## VBe12 [I4/mmm]
DFT-r2SCAN results
volume of the unit cell: 215.3 Å³
number of formula units Z: 2
volume per atom: 8.280 Å³

## Ca3Ag2Zn2P4 [P-3m1, No. 164]
r2SCAN+rVV10 results
volume of the unit cell: 219.9 Å³
number of atoms in the cell: 11
volume per atom: 19.99 Å³

## HfTe [P4/nmm]
r2SCAN+rVV10 results
volume of the unit cell (Z = 2): 98.96 Å³

## HfSc7As4 [I-42m, No. 121]
DFT-r2SCAN results
volume of the unit cell (24 atoms): 476.9 Å³
volume per atom: 19.87 Å³

## PtPd3Au2 [P4/mmm]
r2SCAN+SOC results
volume of the unit cell (6 atoms): 94.45 Å³
volume per atom: 15.74 Å³

## Ba2VN3 [Cmce, No. 64]
r2SCAN+rVV10 results
volume of the unit cell: 873.1 Å³
number of formula units Z: 8

## Ba3BiMg8(PO4)8 [P-1, No. 2]
r2SCAN0 results
volume of the unit cell: 736.8 Å³
number of atoms in the cell: 52

## Hg4Se3Te [P3m1, No. 156]
Stillinger-Weber (force field) results
volume of the unit cell (8 atoms): 235.7 Å³
volume per atom: 29.46 Å³